When CeRuIn₅ (space group P4/mmm) is calculated with DFT-r2SCAN, the magnetic moment is 0.0 μB per atom.
When ZrRh₅Ga₄ (space group P4/mmm) is calculated with DFT-r2SCAN, the mean Bader basin volume (Zr) is 13.5 Å³, the mean Bader basin volume (Rh) is 17.2 Å³ and the mean Bader basin volume (Ga) is 10.9 Å³.
We ran r2SCAN+rVV10 on WNb₃S₇Te (space group Pm) ((001)-plane biaxial strain: +1.2%) and found that its longest distance from W to its first shell of neighbours is 2.435 Å and its strain normal to the (001) plane is -0.375 %.
We ran DFT-HSE06 on interstitial hydrogen adjacent to strontium at the lanthanum position (Hᵢ–Sr(La)) in A-type La₂O₃ and found that its transition level above valence band (0/-2) is 3.51 eV and its transition level below conduction band (0/-2) is 1.79 eV.
We ran DFT-r2SCAN on CoTi4S8 (space group C2/m) (remark: metallic, and in good metals electrons carry most of the heat) and found that its bulk over shear modulus is 1.33, its longitudinal sound speed is 5.90 km/s, its transverse sound speed is 3.62 km/s, its mean sound speed is 3.99 km/s, its Debye temperature is 456 K and its minimum lattice thermal conductivity is 1.1 W/(m K).
When the Mössbauer signal from 119Sn nuclei in Ti₂PdPtSn₂ (space group Pm) is calculated with DFT-r2SCAN, the mean isomer shift against CaSnO3 or SnO2 is 1.50 mm/s.
We ran DFT-r2SCAN on BaAuAlSn₂ (space group I4mm) and found that its unscreened plasma energy of free electrons is 5.30 eV, its least unscreened plasma energy over polarisations is 3.71 eV, its lowest plasmon is 11.27 eV, its plasmonic quality −ε1/ε2 at 633 nm is 0.05, its sunlight absorbed by an opaque piece is 39 % and its daylight through a 10 nm film is 25 %.
When iron at the zinc position (Fe(Zn)) in stannite CuZn₂GaS₄ is calculated with r2SCAN with HSE06 band edges (remark: further charges may be stable), the transition level above valence band (+1/0) is 0.73 eV, the transition level below conduction band (+1/0) is 1.90 eV, the transition level above valence band (0/-1) is 2.18 eV and the transition level below conduction band (0/-1) is 0.45 eV.